- rhombohedral Ca2 Ir3 Sn1 in R-3m: MACE-MPA-0 (machine-learned potential) unit-cell volume (hexagonal axes) 348.7 Å³, number of atoms in the cell 18
- hexagonal Al2 Y1 in P6/mmm: PET-OMat-S (machine-learned potential) unit-cell volume 62.91 Å³, number of formula units Z 1, volume per atom 20.97 Å³
- beta′-MoO3 in P21/c: HSE06 hybrid DFT (remark: doubtful) conventional cell volume 449.7 Å³, number of formula units Z 8
- orthorhombic Al1 B3 N4 in Pmm2: DFT-LDA unit-cell volume (Z = 1) 80.37 Å³
- trigonal Ac2 Ba4 Ge1 Te5 in P-3m1: r²SCAN+rVV10 unit-cell volume 487.2 Å³, number of formula units Z 1, volume per atom 40.60 Å³
- orthorhombic Mn1 Si2 Ti1 in Immm: r2SCAN meta-GGA volume of the conventional unit cell 627.8 Å³, number of atoms in the cell 48
- monoclinic C1 Mn1 Na3 O7 P1 in P2_1/m: r²SCAN+U+rVV10 volume of the unit cell 303.9 Å³, number of atoms in the cell 26
- rhombohedral N2 Y1 Zr1 in R-3m: revTPSS conventional cell volume (hexagonal axes, Z = 3) 157.4 Å³, volume per atom 13.12 Å³
- monoclinic La8 Ni2 O17 V2 in C2: PBE+U volume of the unit cell 797.5 Å³, number of atoms in the cell 58
- tetragonal Al1 Cr1 Ni2 in P4_2/mmc: SevenNet-0 (machine-learned potential) volume of the conventional unit cell 193.1 Å³, number of atoms in the cell 16
- Hf3Se4Te2 in P3m1: r²SCAN+D3(BJ) unit cell volume 243.3 Å³, number of atoms in the cell 9, volume per atom 27.04 Å³
- K2MgHfO4 in C2/m: PET-OMat-S (machine-learned potential) conventional cell volume (16 atoms) 222.8 Å³
- trigonal Co1 Ni2 in P-3m1: PET-OMat-S (machine-learned potential) cell volume V 32.33 Å³, number of formula units Z 1
- C11b NbSi2 in I4/mmm: vdW-DF-cx volume of the unit cell 88.27 Å³, number of atoms in the cell 6, volume per atom 14.71 Å³
- CaC2-type LuC2 in I4/mmm: MACE-MPA-0 (machine-learned potential) volume of the unit cell (Z = 2) 75.97 Å³, volume per atom 12.66 Å³
- tetragonal Al2 Cu1 Ga1 Ir1 Ni1 in I4mm: DFT (PBEsol) cell volume V 306.2 Å³, number of formula units Z 4
- L12 HfRh3: DFT (PBE) unit cell volume (4 atoms) 61.76 Å³
- Li4Mg4AsP3 in P-43m: rev-vdW-DF2 unit-cell volume 220.9 Å³, number of formula units Z 1, volume per atom 18.41 Å³
- tetragonal Al2 Cd1 La1 Zn1 in I-4m2: r2SCAN meta-GGA cell volume (10 atoms) 216.2 Å³
- orthorhombic P2 Sc3 Se1 in Immm: mBEEF conventional cell volume (12 atoms) 233.4 Å³, volume per atom 19.45 Å³
- Co5Al3O12 in Pc: r²SCAN+U unit-cell volume (80 atoms) 680.8 Å³
- SbInS2Te in Imm2: PET-OMAD-S (machine-learned potential) unit cell volume (Z = 4) 630.9 Å³
- rhombohedral Al2 In2 P1 Sb3 in R3m: HSE06 hybrid DFT volume of the conventional unit cell (hexagonal axes) 712.3 Å³, number of formula units Z 3, volume per atom 29.68 Å³
- Sr2ZnBi2 in Cmc21: DFT (PBEsol) unit cell volume 654.4 Å³, number of formula units Z 4, volume per atom 32.72 Å³